DFT results

Task: estimate the PET-OMAD-S (machine-learned potential) result for In<sub>3</sub>Au<sub>6</sub>Nb<sub>2</sub>Ta (Cmmm, no. 65).
Answer: unit cell volume (Z = 2) 435.6 Å³

Task: estimate the DFT-r2SCAN result for KBa3SiS3 (I-43m).
Answer: unit cell volume 2116 Å³, number of formula units Z 8 and volume per atom 33.06 Å³

Task: estimate the DFT-r2SCAN result for CuGePSe (Pca21).
Answer: unit cell volume 324.5 Å³ and number of atoms in the cell 16

Task: estimate the SevenNet-l3i5 (machine-learned potential) result for ferroelectric LiTaO3 (R3c).
Answer: unit cell volume (hexagonal axes) 327.4 Å³ and number of formula units Z 6